## MnRh (space group Pm-3m)
AM05 results
volume of the conventional unit cell: 26.54 Å³
number of formula units Z: 1
volume per atom: 13.27 Å³

## Ti$_{3}$SnO$_{8}$ (space group Immm)
PET-OMat-S (machine-learned potential) results
volume of the conventional unit cell: 268.6 Å³
number of formula units Z: 2

## Pd$_{5}$Be$_{4}$Se (space group I4/mmm)
DFT-PBEsol results
volume of the conventional unit cell (Z = 4): 504.4 Å³

## MoCr$_{3}$ (space group Cmmm)
DFT-PBEsol results
volume of the conventional unit cell: 98.39 Å³
number of formula units Z: 2

## Cd3Se2S (space group Cmc21)
r²SCAN+rVV10 results
volume of the conventional unit cell (Z = 4): 653.5 Å³

## Mg$_{2}$SmNd (space group Fm$\bar{3}$m)
DFT-PBEsol results
volume of the conventional unit cell (16 atoms): 468.2 Å³

## AgGaS$_{2}$ (silver gallium sulfide) (space group P3m1)
PET-OMAD-S (machine-learned potential) results
volume of the conventional unit cell (Z = 1): 73.54 Å³

## Ag$_{2}$InSnTe$_{4}$ (space group I$\bar{4}$2m)
r²SCAN+rVV10 results
volume of the conventional unit cell: 551.5 Å³
number of atoms in the cell: 16